Compound  Symmetry  System  Method  Result
La2MnCoSi6  Amm2, no. 38  -2.25% biaxial strain in the (001) plane  DFT (PBEsol)  volume 16 Å³/atom
KSr2Ta3O10  P4/mmm, no. 123  -  r2SCAN meta-GGA  electron mass (in the ab plane) 0.30 m_e